Computed values

Q: What does DFT-PBEsol give for In4Ga2NSb5 (P3m1, trigonal)?
A: The unit cell volume is 350.4 Å³ and the number of formula units Z is 1.

Q: What does DFT (LDA) give for InGaPSb (P3m1)?
A: The unit cell volume is 210.6 Å³, the number of formula units Z is 2 and the volume per atom is 26.33 Å³.